ZnSnN2 (space group P21/c); SevenNet-0+D3(BJ) (machine-learned potential); volume of the conventional unit cell: 228.6 Å³; number of formula units Z: 4; volume per atom: 14.29 Å³
GeSi2S6 (space group C2/c); r2SCAN+rVV10; volume of the unit cell: 799.2 Å³; number of formula units Z: 4; volume per atom: 22.20 Å³